HSE06 + SOC gives mobile electrons in andalusite (Al2O5Si) a thermoelectric power at 600 K and a carrier density of 1e+18 cm⁻³ of -482 uV/K, a thermoelectric power at 600 K and a carrier density of 1e+19 cm⁻³ of -287 uV/K and a thermoelectric power at 600 K and a carrier density of 1e+20 cm⁻³ of -116 uV/K.
r2SCAN meta-GGA predicts that orthorhombic C3GeSi4 (Pmm2) ((001)-plane biaxial strain: +2%) has a softest optical mode frequency at q = 0 (negative if unstable) of 153.3 1/cm.
r2SCAN meta-GGA predicts that orthorhombic Ir6Zn5Zr (Cmmm) has a 450 nm reflectance of 47 %, a 550 nm reflectance of 46 %, a 633 nm reflectance of 47 % and a 650 nm reflectance of 47 %.
r2SCAN meta-GGA gives rhombohedral C2Ta2V (R-3m) an interband ε_2 averaged over 800–2500 nm of 32.
HSE06+D3(BJ) predicts that orthorhombic CuGeO3 ((001)-plane biaxial strain: +0.5%) (remark: not the ground state) has a softest optical mode frequency at q = 0 (negative if unstable) of 53.21 1/cm.
DFT (PBEsol) gives tetragonal O5Sr2Y2 (P4/mmm) an average volume per atom of 16.6 Å3/atom.
r2SCAN + SOC predicts that mobile electrons in monoclinic BaP3Pt2 (P21/c) (remark: The undoped crystal's own electrons and holes change the coefficient by 10 μV/K or more up to 10¹⁸ per cm³ at 300 K, up to 10²⁰ at 600 K and up to 10²⁰ at 900 K, and the second set's often at heavier doping and lower temperature too. Those values, of which some even have their sign reversed, hang on the gap, and on giving electrons and holes the same relaxation time. r2SCAN usually makes a gap too narrow. HSE06 gives these bands a gap of 0.46 eV) has a thermoelectric power at 900 K and a carrier density of 1e+18 cm⁻³ of 9 uV/K, a thermoelectric power at 900 K and a carrier density of 1e+19 cm⁻³ of -8 uV/K, a thermoelectric power at 900 K and a carrier density of 1e+20 cm⁻³ of -140 uV/K and a thermoelectric power at 900 K and a carrier density of 1e+21 cm⁻³ of -111 uV/K.
HSEsol gives the (110) surface of GaNbO4 (I41md) (4.6 Å film) a theoretical bandgap energy of 5.01 eV.
r2SCAN meta-GGA gives CaPt2AlSn (P4/nmm) an incompressibility of 100 GPa.
r2SCAN meta-GGA predicts that tetragonal Cd2Pd5Tl (I4/mmm) has a ΔH_f of -0.35 eV atom⁻¹.
r2SCAN+U gives monoclinic BaCoO4Sr (P21/m) a largest on-site spin moment (sphere-integrated) of 2.93 μB.
r2SCAN meta-GGA gives PrDyS3 (Pnma) a ΔH_f of -2.40 eV atom⁻¹.
r2SCAN+U and HSE06 predicts that Sr2CoTeO6 (P-1) has a clamped-ion dielectric permittivity ε(∞) of 3.80, a phonon contribution to the static permittivity of 11.4, an optical refractive index of 1.95, an optical birefringence of 0.014, a sub-bandgap reflectance of 0.104 and an electronic polarisability of 14.5 Å³ per formula unit.
r2SCAN+U+rVV10 predicts that monoclinic B2MoO6 (P2/c) has a magnetic moment per atom of 0.00 μB/atom.
HSE06 hybrid DFT gives Ta on Hf's site next to interstitial H in HfO2 (Pca21) (remark: some electrons of Ta_Hf–H_i(-5) may be the host's own; some electrons of Ta_Hf–H_i(-6) may be the host's own; Ta_Hf–H_i(-6) may not be converged) a (5-/6-) thermodynamic transition level above the valence band edge of 5.73 eV and a (5-/6-) thermodynamic transition level below the conduction band edge of 0.36 eV.
r2SCAN shifted to the HSE06 gap predicts that monoclinic AgF5Ge (C2/c) has a direct absorption onset at α = 1 μm⁻¹ of 4.70 eV, a theoretical onset energy in excess of the band gap E_g of 0.58 eV, a direct absorption onset at α = 10 μm⁻¹ of 7.37 eV, an optical absorption coefficient for vertical transitions at a wavelength of 589 nm of 0.00 per μm and an ideal PCE at 0.5 μm absorber thickness (direct transitions only) of 0.0 %.
r2SCAN shifted to the HSE06 gap gives monoclinic K2Re3S6 (C2/c) a static index of refraction (electronic only) of 2.77, a clamped-ion dielectric permittivity ε(∞) of 7.68, a refractive index at a wavelength of 589 nm of 3.08, a long-wavelength refractive-index anisotropy of 0.081, an optical birefringence at 589 nm of 0.158 and a direct absorption onset at α = 1 μm⁻¹ of 2.50 eV.
r2SCAN+rVV10 predicts that tetragonal Cl12InSbTl4 (P4/mmm) has a valence-band hole effective mass within the ab plane of 1.5 mₑ and a m_h* along c of 5.6 mₑ.
r2SCAN meta-GGA gives SrPtSi3 (I4mm) a single-crystal elastic constant C11 of 170 GPa, a single-crystal elastic constant C12 of 64.4 GPa, a single-crystal elastic constant C13 of 75.1 GPa, a single-crystal elastic constant C33 of 189 GPa, a single-crystal elastic constant C44 of 68.6 GPa and a single-crystal elastic constant C66 of 51.3 GPa.
r2SCAN meta-GGA gives monoclinic Pt3RhTi (C2/m) a bare intraband plasma frequency ħω_p of 3.22 eV, a smallest principal value of unscreened ħω_p of 2.96 eV, a solar absorptance at zero transmittance of 34 %, a daylight transmittance of a 10 nm film of 10 %, a width of the hyperbolic region of 0.00 eV and an interband ε_2 averaged over 800–2500 nm of 61.
r2SCAN+rVV10 and r2SCAN predicts that MgAl2Te4 (I-4) has a centre wavenumber of the strongest Raman band of 98 1/cm, a percentage contribution of the strongest mode to the total integrated Raman intensity of 59, a Raman scattering efficiency S of the strongest mode of 2900 ×10⁻⁹ per cm per sr, a summed Raman efficiency ΣS_i (all peaks) of 4900 ×10⁻⁹ per cm per sr and a directionally averaged high-frequency permittivity of 6.35.
r2SCAN meta-GGA gives cubic TcTiW2 (F-43m) a mass per unit volume of 13.90 g/cc, an energy relative to competing phases of 75 meV per atom, a cohesive energy of 6.95 eV atom⁻¹ and a total density of states (TDOS) at E_F of 0.47 per eV per atom.
HSE06 hybrid DFT gives Al on the Si site in monoclinic AlLiO6Si2 (C2/c) (remark: further charges may be stable) a (0/-) thermodynamic transition level above the valence band edge of 1.35 eV and a (0/-) thermodynamic transition level below the conduction band edge of 6.19 eV.
r2SCAN meta-GGA gives VPdPt14 (P4/mmm) a nearest-neighbour bond length d(V–Pt) of 2.72 Å, a shortest Pt–Pt bond length of 2.74 Å and a nearest-neighbour bond length d(Pd–Pt) of 2.76 Å.